## interface between YIn3 and 6H-SiC(0001)
DFT (r2SCAN) results
interface energy: 1.23 J/m²

## N7RaSi4Yb [P63mc, no. 186]
hybrid DFT (HSE06) results
computed band gap: 3.54 eV

## Br6PaTl2 [P21/c, no. 14]
r²SCAN+rVV10 results
electrons per atom (filled shells, Br 4p): 5.2
band centre from the valence band top (filled shells, Br 4p): -3.44 eV

## Ag2ZnF5 [Cc], (100) surface, ending in half a plane of F over Ag, from the bulk band edges
DFT (r2SCAN) results
surface electron affinity: 7.18 eV